Calculated properties

SrY2O4 in No. 63, Zr substitutional on Y, in the growth limit that most favours this defect / r²SCAN with HSE06 band edges (remark: further charges may be stable) / defect formation energy with EF halfway between the VBM and CBM -1.40 eV
Nb4InC2S in P-6m2 / DFT (r2SCAN) / ε2^inter(0.5 eV) 65 / ε2^inter(0.75 eV) 67 / ε2^inter(1 eV) 42 / ε2^inter(1.25 eV) 30 / ε2^inter(1.5 eV) 23 / ε2^inter(2 eV) 16
NaReO3 in No. 11 / DFT (r2SCAN) / modulus of elasticity in shear 73 GPa / Young's modulus E 180 GPa
amorphous aluminum titanium strontium oxide (Ti/(Al+Ti+Sr) = 0.19, Sr/(Al+Ti+Sr) = 0.16) / r²SCAN+rVV10 (remark: a learned potential made the glass; this method failed its lab check; its conductivities tend to be low) / Allen–Feldman thermal conductivity κAF at room temperature 1.09 W/m·K / thermal diffusivity (300 K) 0.470 mm²/s
TiNi4Al5 in No. 123 / SevenNet-0 (machine-learned potential) / arithmetic mean of the Voigt and Reuss shear moduli 36.79 GPa / aggregate Young's modulus Y (VRH) 102.8 GPa / elastic stiffness c11 189.9 GPa / elastic stiffness c12 157.2 GPa / elastic stiffness c13 153.2 GPa / elastic stiffness c33 188.0 GPa
high-temperature GeSe2, H interstitial / the study of a defect (r²SCAN+rVV10, against HSE06's band edges, with one trapped carrier's self-interaction removed) / defect formation enthalpy at mid-gap EF under the growth conditions most favourable to the defect 1.45 eV
karrooite (MgTi2O5), Mg-site vacancy, in the growth limit that most favours this defect / r²SCAN with HSE06 band edges / energy of formation for net charge +3 with the electron chemical potential at the VBM -0.05 eV / energy of formation for net charge +2 with the electron chemical potential at the VBM 0.92 eV / energy of formation for net charge +1 with the electron chemical potential at the VBM 2.11 eV / energy of formation for net charge -2 with the electron chemical potential at the VBM 6.80 eV
BaYMn2O5 in P4/nmm / r²SCAN+U / reflectivity (450 nm) 13 % / reflectivity (550 nm) 12 % / reflectivity (633 nm) 10 % / reflectivity (650 nm) 10 %
rutile-type IrO2(101)/cubic PbS(110) / r²SCAN+rVV10 (remark: this method failed a lab check: work of separation) / work of separation per unit area 1.06 J/m²
Na3FeRh2O6 in No. 12 / hybrid DFT (HSE06) / theoretical band gap 2.91 eV
Zr2FeP in Amm2 / DFT (r2SCAN) / Zr 4d orbital occupancy per atom 3.2 / band center ε_4d − EF of occupied Zr states -2.28 eV / Fe 3d orbital occupancy per atom 6.8 / band center ε_3d − EF of occupied Fe states -2.32 eV / P 3p orbital occupancy per atom 3.8 / band center ε_3p − EF of occupied P states -4.43 eV
Y4NiSe2S in No. 10 / hybrid DFT (HSE06) / theoretical band gap 0.00 eV